MgCd2SeTe2 [Cm] was studied in PET-MAD-S 1.6 (machine-learned potential), where its unit cell volume equals 388.3 Å³ and its number of formula units Z equals 2.
CaSn2As2 [P-3m1] was studied in HSE06, where its unit cell volume (5 atoms) equals 139.1 Å³.
Within r2SCAN, CoFeNi [I4mm, No. 107] is found to have a unit-cell volume of 66.45 Å³, a number of formula units Z of 2 and a volume per atom of 11.08 Å³.
Within r2SCAN, Na2O3Zn2 [P21/c, No. 14] is found to have a volume of the unit cell of 177.7 Å³ and a number of atoms in the cell of 14.